crystal & symmetry & functional & unit-cell volume (Z = 1) [Å³] \\
\hline
CuAlSe2 & P3m1 & DFT-PBEsol & 86.15 \\